DFT results

formula & space group & functional & remark & result \\
\hline
SrSnAs (strontium tin arsenide) & P2_1/m & MACE-MPA-0 (machine-learned potential) & doubtful: it relaxed to a cell whose proportions differ from the given one's by over 8% & unit cell volume (6 atoms) 172.6 Å³ \\
Mg2AuAg intermetallic & Fm-3m & GGA-PBE & - & cell volume V (16 atoms) 294.6 Å³ \\